First-principles data

Ga2Al2NP3 [R3m, no. 160] was studied in DFT-PBEsol, where its unit cell volume (hexagonal axes, Z = 3) equals 422.3 Å³. W2Mo [P-3m1, no. 164] was studied in DFT (LDA), where its conventional cell volume equals 46.20 Å³ and its number of atoms in the cell equals 3. Within DFT-PBEsol, B2AlN3 [Cm] is found to have a volume of the unit cell (Z = 4) of 177.1 Å³. Within PBE+U, Na2CdVF7 [Imma, no. 74] is found to have a volume of the unit cell (Z = 4) of 659.1 Å³ and a volume per atom of 14.98 Å³.